With the Bethe-Salpeter equation for an X-ray absorption spectrum (on r2SCAN's bands), we obtain for Sr2Hf7O16 in R-3, No. 148 (element: O, site: O4) (remark: at one of O's 4 sites) a BSE absorption cross-section at the first O K-edge peak of 1.63 Mb.
With the Bethe-Salpeter equation for an X-ray absorption spectrum (on r2SCAN's bands), we obtain for nitrosyl fluoride (NOF) in P212121, No. 19 a BSE absorption cross-section at the first O K-edge peak of 4.99 Mb.